formula, space group, theory, result
C15H9NO3, P-1, r2SCAN+rVV10 shifted to the HSE06 gap, refractive index at long wavelengths 1.96; electronic permittivity 3.83; refractive index at 589 nm 2.07; birefringence at long wavelengths 0.668; birefringence at 589 nm 0.826; Abbe number 9.5
RbInAs, C2/m, r2SCAN+rVV10, energy above hull 0.0 meV/atom; cohesive energy 2.74 eV/atom; density 4.68 g/cm³